Computed values

When K2BaPa2O7 [I4/mmm, no. 139] is calculated with r2SCAN, the energy above hull is 0.0 meV/atom, the cohesive energy is 6.33 eV/atom, the density is 6.02 g/cm³ and the formation energy with spin-orbit coupling is -3.311 eV/atom.